Computed values

We ran MACE-MPA-0 (machine-learned potential) on Sn2Ge5Se7 in R-3m and found that its cell volume (hexagonal axes, Z = 3) is 1007 Å³ and its volume per atom is 23.98 Å³.